With r²SCAN, we obtain for barium palladium rhodium germanide (BaPdRhGe2) in C2 a conventional cell volume of 660.2 Å³ and a number of formula units Z of 6.
With DFT-LDA, we obtain for Cd5HgS5Se in P3m1 a conventional cell volume of 296.5 Å³, a number of formula units Z of 1 and a volume per atom of 24.71 Å³.
Calculations on strontium indium germanide (SrIn2Ge) in P4/mmm with r²SCAN yield a conventional cell volume (4 atoms) of 104.3 Å³.
Calculations on cesium rubidium lanthanum oxide (CsRbLa2O4) in P-6m2 with LAK yield a conventional cell volume (8 atoms) of 167.8 Å³.
Calculations on lanthanum palladium platinum germanide (LaPdPtGe2) in I-4m2 with r²SCAN+SOC yield a conventional cell volume of 195.2 Å³ and a number of atoms in the cell of 10.
With r²SCAN+rVV10, we obtain for cobalt thorium chloride (CoThCl) in R-3m a conventional cell volume (hexagonal axes) of 418.3 Å³, a number of atoms in the cell of 18 and a volume per atom of 23.24 Å³.
Calculations on SnPbGe7Si in Cm with GFN1-xTB (tight binding) yield a conventional cell volume of 523.4 Å³ and a number of formula units Z of 2.
Calculations on nickel chromium telluride (Ni2CrTe3) in P21/m with r²SCAN+rVV10 yield a conventional cell volume of 264.5 Å³, a number of formula units Z of 2 and a volume per atom of 22.04 Å³.
With GGA-PBEsol, we obtain for Fe8Ga in I4/mmm a conventional cell volume of 199.0 Å³, a number of atoms in the cell of 18 and a volume per atom of 11.06 Å³.
With GGA-PBEsol, we obtain for CdZn4S4Se in R3m a conventional cell volume (hexagonal axes) of 627.4 Å³ and a number of formula units Z of 3.
Calculations on Ga2O3 in Ia-3 with r²SCAN yield a conventional cell volume (Z = 16) of 800.8 Å³ and a volume per atom of 10.01 Å³.
With r²SCAN+U, we obtain for copper cadmium oxide (CuCdO2) in Cmme a conventional cell volume (16 atoms) of 189.0 Å³.
Calculations on Mg2ZrS3O in Cm with GGA-PBEsol yield a conventional cell volume of 290.6 Å³, a number of formula units Z of 2 and a volume per atom of 20.76 Å³.
With DFT-LDA, we obtain for Y2H2ClI3 in P3m1 a conventional cell volume of 183.8 Å³, a number of formula units Z of 1 and a volume per atom of 22.98 Å³.
With r²SCAN+rVV10, we obtain for indium rhenium sulfide (InReS3) in P-31m a conventional cell volume (10 atoms) of 204.5 Å³ and a volume per atom of 20.45 Å³.
Calculations on cesium copper palladium fluoride (Cs2CuPdF6) in I4/mmm with r²SCAN+rVV10 yield a conventional cell volume (Z = 2) of 315.2 Å³.